At the r²SCAN+U level, Rb3MnO3 [P21/c] shows a Rb-projected mean phonon frequency of 90 cm-1, a Mn-projected mean phonon frequency of 261 cm-1 and an O-projected mean phonon frequency of 334 cm-1.

At the DFT-r2SCAN level, SrMgSbF [P4/nmm] shows a Sr-projected mean phonon frequency of 109 cm-1, a Mg-projected mean phonon frequency of 233 cm-1, a Sb-projected mean phonon frequency of 106 cm-1 and a F-projected mean phonon frequency of 219 cm-1.

At the DFT-r2SCAN level, LaNi4B [P6/mmm] shows a La-projected mean phonon frequency of 110 cm-1, a Ni-projected mean phonon frequency of 182 cm-1 and a B-projected mean phonon frequency of 515 cm-1.

According to DFT-r2SCAN, SrZnSn [P63/mmc] has a Sr-projected mean phonon frequency of 96 cm-1, a Zn-projected mean phonon frequency of 128 cm-1 and a Sn-projected mean phonon frequency of 108 cm-1.

According to DFT-r2SCAN, Y3O4Br [Cmcm] has an Y-projected mean phonon frequency of 196 cm-1, an O-projected mean phonon frequency of 413 cm-1 and a Br-projected mean phonon frequency of 86 cm-1.

At the r²SCAN+U level, SrWF5 [C2/c] shows a Sr-projected mean phonon frequency of 148 cm-1, a W-projected mean phonon frequency of 160 cm-1 and a F-projected mean phonon frequency of 265 cm-1.

At the DFT-r2SCAN level, LiO3 [Imm2] shows a Li-projected mean phonon frequency of 290 cm-1 and an O-projected mean phonon frequency of 429 cm-1.

According to DFT-r2SCAN, monoclinic PrPO4 has a Pr-projected mean phonon frequency of 140 cm-1, a P-projected mean phonon frequency of 647 cm-1 and an O-projected mean phonon frequency of 505 cm-1.